DFT results

ZrMoCr [Imma] by r2SCAN meta-GGA → elastic constant (C11) 219 GPa, elastic constant (C12) 111 GPa, elastic constant (C13) 102 GPa, elastic constant (C22) 284 GPa, elastic constant (C23) 111 GPa, elastic constant (C33) 200 GPa
Zr3Ni4Bi2Sb2 [I-42m] by r2SCAN meta-GGA → elastic constant (C11) 206 GPa, elastic constant (C12) 64.6 GPa, elastic constant (C13) 65.0 GPa, elastic constant (C33) 200 GPa, elastic constant (C44) 58.2 GPa, elastic constant (C66) 61.9 GPa
RuIrZnSn [F-43m] by r2SCAN meta-GGA → elastic constant (C11) 330 GPa, elastic constant (C12) 160 GPa, elastic constant (C44) 108 GPa
CrS2 [Fd-3m] by r2SCAN meta-GGA → elastic constant (C11) 72.4 GPa, elastic constant (C12) 37.6 GPa, elastic constant (C44) 20.5 GPa
C18H16Cl2N4O2S2 [P-1] by r²SCAN+rVV10 → elastic constant (C45) -1.0 GPa, elastic constant (C46) -1.5 GPa, elastic constant (C56) 2.7 GPa
Sc2NiZn16 [R3m] by r2SCAN meta-GGA → elastic constant (C11) 173 GPa, elastic constant (C12) 71.5 GPa, elastic constant (C13) 60.3 GPa, elastic constant (C33) 185 GPa, elastic constant (C44) 46.5 GPa, elastic constant (C14) -4.2 GPa
Y6As2Te3Se [C2/m] by r²SCAN+rVV10 → elastic constant (C11) 170 GPa, elastic constant (C12) 22.3 GPa, elastic constant (C13) 31.1 GPa, elastic constant (C22) 134 GPa, elastic constant (C23) 67.8 GPa, elastic constant (C33) 124 GPa
Sr3Tl5 [Cmcm] by r2SCAN meta-GGA → elastic constant (C44) 2.1 GPa, elastic constant (C55) 21.6 GPa, elastic constant (C66) 13.3 GPa